Simulation summary

Within DFT-PBEsol, TaRu (P4/mmm) is found to have a unit cell volume (Z = 1) of 30.92 Å³ and a volume per atom of 15.46 Å³. Within PET-OMat-S (machine-learned potential), ordered AlAs$_{0.5}$Sb$_{0.5}$ (No. 115) is found to have a unit cell volume (4 atoms) of 107.1 Å³ and a volume per atom of 26.76 Å³.